Calculated properties

## triclinic F6RuV (space group #2)
r2SCAN+U results
remark: the magnetic order is undecided
total magnetic moment per atom: 0.1 μB/atom

## LaPtCuGa (space group R3m)
SG4 results
electronic density of states near the Fermi level (within about 0.2 eV): 0.575 states/eV per atom
Fermi velocity averaged over the Fermi surface: 5.022 10⁵ m/s

## tetragonal Cu2ErO2S2Y (space group #99)
HSE06 results
remark: 4f levels left out
calculated E_g^dir: 2.67 eV

## tetragonal Al5CoTa (space group #123)
r²SCAN results
electric field gradient V_zz at Ta: -10.3 ×10²¹ V/m²
η_Q(Ta): 0.00
modulus of the tantalum nuclear quadrupole coupling e²Qq/h: 787 MHz
maximum tantalum nuclear quadrupole resonance (NQR) frequency: 169 MHz
electric field gradient V_zz at Co: 2.94 ×10²¹ V/m²
η_Q(Co): 0.00

## Hf2Cu/Si (001) interface
r2SCAN with HSE06 band edges results
remark: this method failed its lab check
electron barrier height: 0.45 eV
hole barrier height: 0.67 eV

## orthorhombic AlO6Y3 (space group #36), F_O defect, 8b site (0.16, 0.02, 0.27), under growth conditions most favorable to the defect
r2SCAN with HSE06 band edges results
remark: further charges may be stable
formation energy at the VBM for charge state +1: -3.83 eV
formation energy at the VBM for charge state 0: 1.18 eV

## triclinic F19MgO5V6 (space group #1)
r2SCAN+U+rVV10 results
mean atoms-in-molecules (AIM) charge on Mg: 1.80 e
mean atoms-in-molecules (AIM) charge on V: 2.44 e
mean atoms-in-molecules (AIM) charge on O: -0.87 e
mean atoms-in-molecules (AIM) charge on F: -0.64 e

## CuAu-I ordered In0.5Ga0.5As, nearest-neighbor Be_Ga–Vac_As pair, ordered alloy phase
HSE06 results
remark: shallow levels aren't counted
most positive stable net charge: 2 e
minimum stable defect charge q: 0 e

## monoclinic GeTe6Ti (space group #12), Br_Te defect, Wyckoff position 4i (0.35, 0, 0.98), at the chemical potential limit that most favours the defect
r2SCAN+rVV10 with HSE06 band edges results
remark: further charges may be stable
formation energy (E_F = E_g/2): 0.59 eV

## monoclinic ordered Zr0.5Ti0.5Ge2O6 (space group #5), Ti_i^× defect, 36-atom supercell, referenced to the pure elements
HSE06 results
formation enthalpy: -2.3 eV

## tetragonal hafnium diarsenide (space group #129), H_i defect
r²SCAN results
change in total cell magnetisation on addition of one hydrogen atom: 0.00 μB

## ScAg3P2O8 (space group C2/m)
HSE06 results
calculated bandgap energy: 3.3 eV